Simulation summary

Q: What does r²SCAN give for a PtSn contact to Ge(110)?
A: The interface energy per unit area is 0.51 J/m^2.